First-principles data

## Ho4Zr3O12 (P-1), element: O, site: O2
the Bethe-Salpeter equation for an X-ray absorption spectrum (on r2SCAN's bands) results
remark: at one of O's 6 sites
BSE absorption cross-section at the first O K-edge peak: 1.96 Mb